Q: What does r²SCAN give for Mg30CdZnO32 [P4/mmm] (for T = 600 K)?
A: The a-axis κph within one 100 nm crystallite is 6.5 W m⁻¹ K⁻¹, the grain-interior phonon thermal conductivity parallel to b at 100 nm grain size is 6.5 W m⁻¹ K⁻¹ and the intragranular κ_lat along the c axis (grain size 100 nm) is 7.2 W m⁻¹ K⁻¹.

Task: estimate the r2SCAN+rVV10 result for HoAgTe2 [P-421m] (at 300 K).
Answer: a-axis κph within one 100 nm crystallite 0.94 W m⁻¹ K⁻¹, grain-interior phonon thermal conductivity parallel to b at 100 nm grain size 0.94 W m⁻¹ K⁻¹ and intragranular κ_lat along the c axis (grain size 100 nm) 0.70 W m⁻¹ K⁻¹

Q: What does r²SCAN give for W2O3(PO4)2 [Pnma] (for T = 300 K)?
A: The a-axis κph within one 100 nm crystallite is 1.3 W m⁻¹ K⁻¹, the grain-interior phonon thermal conductivity parallel to b at 100 nm grain size is 4.2 W m⁻¹ K⁻¹ and the intragranular κ_lat along the c axis (grain size 100 nm) is 1.7 W m⁻¹ K⁻¹.

Task: estimate the r2SCAN+rVV10 result for TlTmTe2 [R-3m] (for T = 300 K).
Answer: a-axis κph within one 100 nm crystallite 1.1 W m⁻¹ K⁻¹, grain-interior phonon thermal conductivity parallel to b at 100 nm grain size 1.1 W m⁻¹ K⁻¹ and intragranular κ_lat along the c axis (grain size 100 nm) 0.79 W m⁻¹ K⁻¹

Task: estimate the r²SCAN result for BaSF [C2/m] (for T = 300 K).
Answer: a-axis κph within one 100 nm crystallite 2.2 W m⁻¹ K⁻¹, grain-interior phonon thermal conductivity parallel to b at 100 nm grain size 2.4 W m⁻¹ K⁻¹ and intragranular κ_lat along the c axis (grain size 100 nm) 1.7 W m⁻¹ K⁻¹

Task: estimate the r2SCAN+U result for olivine-type MgCoSiO4 (for T = 600 K).
Answer: a-axis κph within one 100 nm crystallite 2.2 W m⁻¹ K⁻¹, grain-interior phonon thermal conductivity parallel to b at 100 nm grain size 3.8 W m⁻¹ K⁻¹ and intragranular κ_lat along the c axis (grain size 100 nm) 4.1 W m⁻¹ K⁻¹

Task: estimate the r2SCAN+rVV10 result for BSF [P21/m] (for T = 300 K).
Answer: a-axis κph within one 100 nm crystallite 0.62 W m⁻¹ K⁻¹, grain-interior phonon thermal conductivity parallel to b at 100 nm grain size 14 W m⁻¹ K⁻¹ and intragranular κ_lat along the c axis (grain size 100 nm) 1.3 W m⁻¹ K⁻¹

Q: What does r²SCAN give for LuCuO3 [Pnma] (for T = 300 K)?
A: The a-axis κph within one 100 nm crystallite is 3.3 W m⁻¹ K⁻¹, the grain-interior phonon thermal conductivity parallel to b at 100 nm grain size is 7.5 W m⁻¹ K⁻¹ and the intragranular κ_lat along the c axis (grain size 100 nm) is 4.2 W m⁻¹ K⁻¹.

Task: estimate the r²SCAN result for Cd2Ge2AsP3 [C2] (for T = 300 K).
Answer: a-axis κph within one 100 nm crystallite 3.4 W m⁻¹ K⁻¹, grain-interior phonon thermal conductivity parallel to b at 100 nm grain size 3.7 W m⁻¹ K⁻¹ and intragranular κ_lat along the c axis (grain size 100 nm) 3.8 W m⁻¹ K⁻¹

Q: What does r2SCAN+rVV10 give for YCl3 [C2/m] (at 300 K)?
A: The a-axis κph within one 100 nm crystallite is 1.1 W m⁻¹ K⁻¹, the grain-interior phonon thermal conductivity parallel to b at 100 nm grain size is 1.1 W m⁻¹ K⁻¹ and the intragranular κ_lat along the c axis (grain size 100 nm) is 0.52 W m⁻¹ K⁻¹.

Task: estimate the r²SCAN result for SbO(AsO4) [C2/c] (for T = 600 K).
Answer: a-axis κph within one 100 nm crystallite 2.9 W m⁻¹ K⁻¹, grain-interior phonon thermal conductivity parallel to b at 100 nm grain size 2.6 W m⁻¹ K⁻¹ and intragranular κ_lat along the c axis (grain size 100 nm) 4.0 W m⁻¹ K⁻¹

Q: What does r2SCAN+rVV10 give for BaMgSbF [P4/nmm] (for T = 300 K)?
A: The a-axis κph within one 100 nm crystallite is 3.5 W m⁻¹ K⁻¹, the grain-interior phonon thermal conductivity parallel to b at 100 nm grain size is 3.5 W m⁻¹ K⁻¹ and the intragranular κ_lat along the c axis (grain size 100 nm) is 1.9 W m⁻¹ K⁻¹.

Q: What does r²SCAN give for La2HfSe5 [Pnma] (for T = 300 K)?
A: The a-axis κph within one 100 nm crystallite is 0.82 W m⁻¹ K⁻¹, the grain-interior phonon thermal conductivity parallel to b at 100 nm grain size is 1.4 W m⁻¹ K⁻¹ and the intragranular κ_lat along the c axis (grain size 100 nm) is 1.1 W m⁻¹ K⁻¹.

Q: What does r²SCAN give for Li2PdF6 [P42/mnm] (at 300 K)?
A: The a-axis κph within one 100 nm crystallite is 2.9 W m⁻¹ K⁻¹, the grain-interior phonon thermal conductivity parallel to b at 100 nm grain size is 2.9 W m⁻¹ K⁻¹ and the intragranular κ_lat along the c axis (grain size 100 nm) is 2.5 W m⁻¹ K⁻¹.

Task: estimate the r²SCAN result for Cu2ZnSiSe3S [Cm] (for T = 300 K).
Answer: a-axis κph within one 100 nm crystallite 2.4 W m⁻¹ K⁻¹, grain-interior phonon thermal conductivity parallel to b at 100 nm grain size 2.3 W m⁻¹ K⁻¹ and intragranular κ_lat along the c axis (grain size 100 nm) 2.1 W m⁻¹ K⁻¹

Task: estimate the r²SCAN result for Mg4GeSi [P4/mmm] (for T = 600 K).
Answer: a-axis κph within one 100 nm crystallite 3.2 W m⁻¹ K⁻¹, grain-interior phonon thermal conductivity parallel to b at 100 nm grain size 3.2 W m⁻¹ K⁻¹ and intragranular κ_lat along the c axis (grain size 100 nm) 2.9 W m⁻¹ K⁻¹